Simulation summary

r²SCAN run on Tc2Ru5Ir [Amm2] finished: real permittivity ε′ at 633 nm = 17, imaginary relative permittivity (2nk) at 633 nm = 48
r2SCAN + spin-orbit coupling run on Ga₂BaH₂ [P3̄m1, no. 164] (remark: The undoped crystal's own electrons and holes change the coefficient by 10 μV/K or more up to 10²⁰ per cm³ at 300 K, up to 10²⁰ at 600 K and up to 10²⁰ at 900 K, and the second set's often at heavier doping and lower temperature too. Those values, of which some even have their sign reversed, hang on the overlap, and on giving electrons and holes the same relaxation time. r2SCAN can close a real gap. HSE06 gives these bands no gap) finished: conductivity-to-relaxation-time ratio (undoped, a direction, 300 K) = 32 ×10¹⁸ per Ω m s, conductivity-to-relaxation-time ratio (undoped, a direction, 600 K) = 35 ×10¹⁸ per Ω m s, conductivity-to-relaxation-time ratio (undoped, a direction, 900 K) = 39 ×10¹⁸ per Ω m s, undoped conductivity σ along lattice vector c divided by scattering time τ at 300 K = 20 ×10¹⁸ per Ω m s, undoped conductivity σ along lattice vector c divided by scattering time τ at 600 K = 22 ×10¹⁸ per Ω m s, undoped conductivity σ along lattice vector c divided by scattering time τ at 900 K = 25 ×10¹⁸ per Ω m s
r2SCAN+rVV10 run on film of tetragonal CuAl₂(110) on orthorhombic RuP₂(101) (remark: this method failed a lab check: work of separation) finished: separation work = 2.84 J/m2
r²SCAN run on In₂Pd₂Mg [P3̄m1, no. 164] finished: λ_dip (reflectance) = 620 nm, reflectance at the local minimum of the reflection spectrum = 37 %
r2SCAN+rVV10 run on K3H2I3 [C2/m] finished: DOS effective mass m_d* of the conduction band = 0.58 m_0, 300 K effective density of conduction-band states N_C = 1.1e+19 cm⁻³, energy separation to the next conduction band = 0.44 eV, m_h = 2.5 m_0, m*_DOS,h = 3.1 m_0, valence-band effective DOS at 300 K = 1.4e+20 cm⁻³
r2SCAN+rVV10 run on U₂YK₃Te₆ [C2/m, no. 12] finished: nearest-neighbour Y–Te distance = 3.11 Å, nearest-neighbour U–Te distance = 3.18 Å, nearest-neighbour K–Te distance = 3.48 Å
r2SCANh run on LiAlTiO4 [P212121] finished: low-frequency dielectric constant = 12.3
r²SCAN run on Zn2ScSbO6 [R3] finished: elastic constant C11 = 326 GPa, elastic constant C12 = 151 GPa, elastic constant C13 = 122 GPa, elastic constant C33 = 269 GPa, elastic constant C44 = 80.2 GPa, elastic constant C14 = -3.7 GPa
r²SCAN run on ScAg8As [Cmcm] finished: shear modulus G = 30 GPa, Young's modulus (Y) = 82 GPa
LAK run on MgZnCd2Se4 [Cm] finished: electron effective mass m* = 0.16 m_0
r2SCAN+rVV10 run on Cd₃Te₂O₆Br₂ [C2/m, no. 12] finished: convex hull distance ΔE_hull = 44 meV/atom, E_coh per atom = 3.43 eV per atom, calculated density = 5.65 g/cm3, ΔE_f with SOC = -1.180 eV per atom
r2SCAN+rVV10 run on C₁₀H₁₃Cl₃CoN₄ [Cc, no. 9] finished: convex hull distance ΔE_hull = 168 meV/atom, E_coh per atom = 4.63 eV per atom, calculated density = 1.75 g/cm3